Calculations on MgCaSi2O6 [C2/c] with DFT-r2SCAN yield a stiffness matrix element C44 of 64.6 GPa, a stiffness matrix element C55 of 52.3 GPa, a stiffness matrix element C66 of 61.8 GPa, a stiffness matrix element C15 of 15.8 GPa, a stiffness matrix element C25 of 5.7 GPa and a stiffness matrix element C35 of 9.2 GPa.
With DFT-r2SCAN, we obtain for SrCdAs2O7 [P-1] a stiffness matrix element C45 of -0.7 GPa, a stiffness matrix element C46 of -1.6 GPa and a stiffness matrix element C56 of -2.4 GPa.
With DFT-r2SCAN, we obtain for NbAlBa4O8 [P2_1/c] a stiffness matrix element C11 of 144 GPa, a stiffness matrix element C12 of 57.4 GPa, a stiffness matrix element C13 of 49.1 GPa, a stiffness matrix element C22 of 130 GPa, a stiffness matrix element C23 of 66.4 GPa and a stiffness matrix element C33 of 121 GPa.
With DFT-r2SCAN, we obtain for Mn2ScSi2 [I4/mmm] a stiffness matrix element C11 of 200 GPa, a stiffness matrix element C12 of 122 GPa, a stiffness matrix element C13 of 81.5 GPa, a stiffness matrix element C33 of 254 GPa, a stiffness matrix element C44 of 94.0 GPa and a stiffness matrix element C66 of 119 GPa.
With DFT-r2SCAN, we obtain for Er2Mo3O10(SeO3)2·H2O [P2_1/m] a stiffness matrix element C46 of 1.8 GPa.
Calculations on C5H4LiNO3S [P-1] with r²SCAN+rVV10 yield a stiffness matrix element C45 of 3.0 GPa, a stiffness matrix element C46 of -2.4 GPa and a stiffness matrix element C56 of -3.3 GPa.
Calculations on YPSe2S2 [P-1] with r²SCAN+rVV10 yield a stiffness matrix element C24 of 2.1 GPa, a stiffness matrix element C25 of 0.3 GPa, a stiffness matrix element C26 of 3.1 GPa, a stiffness matrix element C34 of -3.1 GPa, a stiffness matrix element C35 of 1.4 GPa and a stiffness matrix element C36 of -1.6 GPa.
Calculations on Cu2Pd8Ti [C2/m] with DFT-r2SCAN yield a stiffness matrix element C44 of 85.2 GPa, a stiffness matrix element C55 of 37.1 GPa, a stiffness matrix element C66 of 88.9 GPa, a stiffness matrix element C15 of -25.2 GPa, a stiffness matrix element C25 of 3.7 GPa and a stiffness matrix element C35 of 18.8 GPa.